Computed values

Task: estimate the r2SCAN+rVV10 shifted to the HSE06 gap result for YTb2Cs3Te6 (No. 12) (remark: 4f levels left out).
Answer: calculated blueshift of the absorption onset from the bandgap 0.90 eV, direct optical absorption onset E_onset at 10 μm⁻¹ 2.88 eV, direct absorption coefficient at 589 nm 0.00 per μm and photovoltaic efficiency limit of a 0.5 μm film from direct optical transitions 4.5 %

Task: estimate the r2SCAN+rVV10 result for TlSbBr6 (No. 15).
Answer: electric field gradient Vzz at Tl -3.41 ×10²¹ V/m², quadrupole asymmetry parameter for thallium 0.24, electric field gradient Vzz at Sb -2.08 ×10²¹ V/m², quadrupole asymmetry parameter for antimony 0.67, abs(CQ) for Sb 27.3 MHz and Sb NQR frequency ν_NQR (highest line) 7.64 MHz

Q: What does r2SCAN meta-GGA give for Mg4Se3S(11-20) (No. 160)?
A: The adsorption energy of intact H2 (r²SCAN) is -0.14 eV.

Task: estimate the HSEsol result for Ti2SnBaO6 (No. 8).
Answer: calculated Eg (direct) 3.036 eV

Q: What does PBEsol+U give for CuAgF4 (No. 14)?
A: The ε(0) is 7.

Q: What does r2SCAN meta-GGA give for a neutral Y vacancy (site 1 of 3) in MgY3Ag4 (P4/mmm) (32-atom cell)?
A: The N(E) within ~0.4 eV of EF is 0.684 states/eV per atom.

Q: What does TM give for a neutral K vacancy (V(K)) (next to 4 K and 6 Tl) in TlK (No. 64) (supercell size: 24 atoms, chemical potential limit: Tl-rich) (remark: doubtful: it includes the strain energy of another functional's geometry)?
A: The formation enthalpy is 0.9 eV.

Q: What does r2SCAN meta-GGA give for TiCoSi (P-62m)?
A: The unscreened plasma energy of the conduction electrons is 1.89 eV, the minimum principal-axis bare plasma energy ħω_p,min is 0.68 eV, the lowest plasmon excitation energy is 18.61 eV, the absorptance averaged over the solar spectrum in the opaque limit is 45 %, the luminous transmittance of a 10 nm thick film is 15 % and the width of the hyperbolic region is 0.00 eV.

Q: What does HSE06 hybrid DFT give for GaMnTi (No. 107)?
A: The mean atomic volume is 13 Å^3/atom.

Task: estimate the r2SCAN meta-GGA result for AuSc4AsSe2 (No. 10).
Answer: N_3d(EF) of Sc in states/(eV·Sc atom) 0.89, N_5d(EF) of Au in states/(eV·Au atom) 0.054, N_4s(EF) of As in states/(eV·As atom) 0.004, N_4p(EF) of As in states/(eV·As atom) 0.073 and N_4p(EF) of Se in states/(eV·Se atom) 0.071

Q: What does DFT-LDA give for MoP2 (No. 36) (pressurized to 6 GPa)?
A: The mean atomic volume is 14 Å^3/atom.

Task: estimate the r2SCAN+rVV10 shifted to the HSE06 gap result for InZnAgTe3 (No. 8).
Answer: calculated blueshift of the absorption onset from the bandgap 0.29 eV, direct optical absorption onset E_onset at 10 μm⁻¹ 2.32 eV, direct absorption coefficient at 589 nm 7.1 per μm and photovoltaic efficiency limit of a 0.5 μm film from direct optical transitions 26.5 %

Q: What does r2SCAN meta-GGA give for Ba4AgAu3 (Pm)?
A: The mean atomic volume is 34 Å^3/atom.

Task: estimate the r2SCAN meta-GGA result for Pt8Rh2Sb (No. 12).
Answer: DOS at EF 1.07 per eV per atom

Task: estimate the r2SCAN+rVV10 result for C85H15 glass (ρ = 2.180 g/cm³) (remark: a learned potential made the glass; this method failed its lab check; its conductivities tend to be low).
Answer: Allen-Feldman thermal conductivity at room temperature 1.56 W/(m·K) and thermal diffusivity κ/(ρc) at room temperature 0.892 mm²/s

Q: What does r2SCAN+U give for NiCu8Ca7O16 (No. 38)?
A: The mean atomic volume is 12 Å^3/atom.

Q: What does r2SCAN meta-GGA give for SnWNb6 (No. 200)?
A: The average Bader charge of Nb is 0.38 e, the average Bader charge of W is -1.20 e and the average Bader charge of Sn is -1.06 e.

Q: What does r2SCAN meta-GGA give for La2VN2 (C2/m)?
A: The plasma energy is 2.32 eV, the Fermi velocity vF (rms) is 2.61 ×10⁵ m/s, the interconnect figure of merit ρλ is 26.0 ×10⁻¹⁶ Ω m², the lowest plasma frequency ωp is 1.86 eV, the highest plasma frequency ωp in any direction is 2.77 eV and the product of resistivity and electron mean free path along the most favourable axis is 19.7 ×10⁻¹⁶ Ω m².

Task: estimate the r2SCAN meta-GGA result for AgAl7 (Fmmm).
Answer: N_4d(EF) of Ag in states/(eV·Ag atom) 0.088 and N_3p(EF) of Al in states/(eV·Al atom) 0.25

Q: What does r2SCAN meta-GGA give for ScAs3O9 (No. 9) (at T = 300 K)?
A: The frequency at 50% cumulative lattice thermal conductivity is 40 1/cm and the frequency at 90% cumulative lattice thermal conductivity is 158 1/cm.

Q: What does r2SCAN meta-GGA give for Fe5Zr2B4 (No. 69)?
A: The optical reflectivity R at 450 nm is 50 %, the optical reflectivity R at 550 nm is 50 %, the optical reflectivity R at 633 nm is 53 % and the optical reflectivity R at 650 nm is 53 %.

Q: What does PET-OMat-S (machine-learned potential) give for In2Cu2AgNi (No. 156) (remark: without LO-TO splitting)?
A: The highest phonon wavenumber at q = 0 (without LO–TO splitting) is 182 1/cm.

Q: What does r2SCAN meta-GGA give for Ga3InN4 (No. 156) (remark: signs depend on the cell's orientation)?
A: The SHG coefficient d33 is 13.4 pm/V, the SHG coefficient d22 is -6.33 pm/V and the SHG coefficient d31 is 3.90 pm/V.

Q: What does DD-RSH-CAM give for interstitial V in tetragonal scheelite BiVO4 (I41/a)?
A: The transition level ε(4+/3+) measured from the VBM is 1.48 eV, the transition level ε(4+/3+) measured down from the CBM is 2.42 eV, the transition level ε(3+/2+) measured from the VBM is 1.58 eV and the transition level ε(3+/2+) measured down from the CBM is 2.32 eV.

Q: What does r2SCAN meta-GGA give for Al3AuMg (No. 107)?
A: The incompressibility is 80 GPa.

Q: What does r2SCAN+U give for Cr4Gd4O11 (No. 1)?
A: The effective mass of holes at an angle of 2° to [1−10] is 0.86 m_0, the effective mass of holes at an angle of 13° to [11−1] is 15 m_0 and the effective mass of holes at an angle of 12° to [111] is 29 m_0.

Q: What does r2SCAN meta-GGA give for AlGa2Ti6 (No. 189)?
A: The heat of formation is -0.3 eV per atom.

Task: estimate the r2SCAN meta-GGA result for CsInF4·2H2O (No. 15).
Answer: conduction-band density-of-states effective mass 0.56 m_0, Nc at room temperature 1e+19 cm⁻³, CB1–CB2 separation 1.86 eV, hole eff. mass 9.2 m_0, hole DOS mass mdh 7.2 m_0 and effective DOS Nv (T = 300 K) 4.9e+20 cm⁻³

Task: estimate the r2SCAN+U result for A-site-ordered perovskite ThMn4Cu3O12.
Answer: unscreened plasma energy of the conduction electrons 2.52 eV, absorptance averaged over the solar spectrum in the opaque limit 74 %, luminous transmittance of a 10 nm thick film 75 % and ⟨ε2^inter⟩ (800–2500 nm) 4.0

Q: What does r2SCAN meta-GGA give for the (10-11) surface of hexagonal Mn3Ge (P63/mmc) (ending in 2 Mn over MnGe)?
A: The work function is 3.9 eV.

Task: estimate the r2SCAN meta-GGA result for PdCu3Al4 (P4/mmm).
Answer: plasma energy 5.60 eV, Fermi velocity vF (rms) 9.08 ×10⁵ m/s, interconnect figure of merit ρλ 15.5 ×10⁻¹⁶ Ω m², lowest plasma frequency ωp 4.02 eV, highest plasma frequency ωp in any direction 6.25 eV and product of resistivity and electron mean free path along the most favourable axis 12.9 ×10⁻¹⁶ Ω m²

Q: What does PET-OMat-S (machine-learned potential) give for Ni5Co (No. 187) (remark: without LO-TO splitting)?
A: The highest phonon wavenumber at q = 0 (without LO–TO splitting) is 294 1/cm.